DFT results

With r2SCAN+rVV10, we obtain for C2H14N2O6P2 (P2_1/c) a magnitude of CQ(N) of 1.43 MHz and a highest ν_NQR(N) of 1.10 MHz.
Calculations on GaPt9V2 (P4/mmm) with r2SCAN meta-GGA yield a magnitude of CQ(Ga) of 2.29 MHz and a highest ν_NQR(Ga) of 1.14 MHz.
With r2SCAN+U+rVV10, we obtain for rhombohedral Br3Cr a magnitude of CQ(Br) of 212 MHz and a highest ν_NQR(Br) of 107 MHz.
With r2SCAN+rVV10, we obtain for LaZrSb2 (R-3m) a magnitude of CQ(Zr) of 9.62 MHz, a highest ν_NQR(Zr) of 2.89 MHz, an EFG Vzz (Sb) of -1.09 ×10²¹ V/m², an asymmetry parameter η of the Sb EFG tensor of 0.00, a magnitude of CQ(Sb) of 14.3 MHz and a highest ν_NQR(Sb) of 4.28 MHz.
Calculations on F6InMoZn (P312) with r2SCAN+U yield a magnitude of CQ(In) of 46.8 MHz, a highest ν_NQR(In) of 7.80 MHz, an EFG Vzz (Mo) of 2.55 ×10²¹ V/m², an asymmetry parameter η of the Mo EFG tensor of 0.00, a magnitude of CQ(Mo) of 1.36 MHz and a highest ν_NQR(Mo) of 0.407 MHz.
With r2SCAN meta-GGA, we obtain for AlAuPd (Cmcm) a magnitude of CQ(Al) of 1.80 MHz and a highest ν_NQR(Al) of 0.534 MHz.
Calculations on LaMgSn2 (P4/mmm) with r2SCAN meta-GGA yield a magnitude of CQ(Mg) of 2.58 MHz, a highest ν_NQR(Mg) of 0.775 MHz, an EFG Vzz (Sn) of -18.3 ×10²¹ V/m² and an asymmetry parameter η of the Sn EFG tensor of 0.98.
Calculations on Cs2Cr(SO4)2·6H2O (P2_1/c) with r2SCAN+U yield a magnitude of CQ(Cr) of 21.0 MHz, a highest ν_NQR(Cr) of 10.6 MHz, an EFG Vzz (S) of -0.86 ×10²¹ V/m², an asymmetry parameter η of the S EFG tensor of 0.88, a magnitude of CQ(S) of 1.45 MHz and a highest ν_NQR(S) of 0.813 MHz.
Calculations on RbBaPO4 (Pnma) with r2SCAN meta-GGA yield a magnitude of CQ(Ba) of 42.3 MHz, a highest ν_NQR(Ba) of 22.1 MHz, an EFG Vzz (P) of 0.24 ×10²¹ V/m² and an asymmetry parameter η of the P EFG tensor of 0.49.
With r2SCAN meta-GGA, we obtain for Fe14GeZn (Cmmm) a magnitude of CQ(Ge) of 8.59 MHz and a highest ν_NQR(Ge) of 1.38 MHz.
With r2SCAN meta-GGA, we obtain for CuPd4Sc (Cmmm) a magnitude of CQ(Cu) of 17.3 MHz and a highest ν_NQR(Cu) of 8.66 MHz.
Calculations on In2SbTi5 (I4/mmm) with r2SCAN meta-GGA yield a magnitude of CQ(Sb) of 14.1 MHz and a highest ν_NQR(Sb) of 4.24 MHz.
Calculations on BaMnP2Se8 (P-3) with r2SCAN+rVV10 yield a magnitude of CQ(Mn) of 5.39 MHz, a highest ν_NQR(Mn) of 1.62 MHz, an EFG Vzz (P) of -1.80 ×10²¹ V/m² and an asymmetry parameter η of the P EFG tensor of 0.00.
Calculations on C4H8CuN2O6 (P2_1/c) with r2SCAN+U+rVV10 yield a magnitude of CQ(Cu) of 108 MHz and a highest ν_NQR(Cu) of 54.2 MHz.
Calculations on CoNiSc2 (P4/mmm) with r2SCAN meta-GGA yield a magnitude of CQ(Co) of 10.1 MHz, a highest ν_NQR(Co) of 2.16 MHz, an EFG Vzz (Ni) of -0.29 ×10²¹ V/m², an asymmetry parameter η of the Ni EFG tensor of 0.00, a magnitude of CQ(Ni) of 1.12 MHz and a highest ν_NQR(Ni) of 0.561 MHz.
Calculations on Nb2VS4 (C2/m) with r2SCAN meta-GGA yield a magnitude of CQ(V) of 1.33 MHz and a highest ν_NQR(V) of 0.272 MHz.
Calculations on CsBiCd2Br8 (C2/m) with r2SCAN+rVV10 yield a magnitude of CQ(Bi) of 29.2 MHz, a highest ν_NQR(Bi) of 4.81 MHz, an EFG Vzz (Cd) of -10.7 ×10²¹ V/m² and an asymmetry parameter η of the Cd EFG tensor of 0.34.
With r2SCAN meta-GGA, we obtain for PaVCo2H6 (R-3m) a magnitude of CQ(Co) of 6.61 MHz, a highest ν_NQR(Co) of 1.42 MHz, an EFG Vzz (H) of 0.36 ×10²¹ V/m², an asymmetry parameter η of the H EFG tensor of 0.63, a magnitude of CQ(H) of 0.025 MHz and a highest ν_NQR(H) of 0.023 MHz.
Calculations on Cl4GaIn (Pnma) with r2SCAN+rVV10 yield a magnitude of CQ(Ga) of 4.01 MHz and a highest ν_NQR(Ga) of 2.02 MHz.
With r2SCAN meta-GGA, we obtain for AlGaIr2Mn2Ta2 (P-4m2) a magnitude of CQ(Ga) of 0.456 MHz, a highest ν_NQR(Ga) of 0.228 MHz, an EFG Vzz (Al) of -0.036 ×10²¹ V/m², an asymmetry parameter η of the Al EFG tensor of 0.00, a magnitude of CQ(Al) of 0.127 MHz and a highest ν_NQR(Al) of 0.038 MHz.
With r2SCAN meta-GGA, we obtain for Hf2NbPd (P4/mmm) a magnitude of CQ(Nb) of 77.3 MHz, a highest ν_NQR(Nb) of 12.9 MHz, an EFG Vzz (Pd) of -10.1 ×10²¹ V/m², an asymmetry parameter η of the Pd EFG tensor of 0.00, a magnitude of CQ(Pd) of 162 MHz and a highest ν_NQR(Pd) of 48.5 MHz.
With r2SCAN meta-GGA, we obtain for Al3MgPt4Sr2 (P-4m2) a magnitude of CQ(Mg) of 5.27 MHz and a highest ν_NQR(Mg) of 1.58 MHz.
With r2SCAN+U+rVV10, we obtain for CeCl8Co2Rb (R-3) a magnitude of CQ(Co) of 7.12 MHz and a highest ν_NQR(Co) of 1.52 MHz.
Calculations on LaGaGe2 (P-3m1) with r2SCAN meta-GGA yield a magnitude of CQ(Ga) of 6.96 MHz and a highest ν_NQR(Ga) of 3.48 MHz.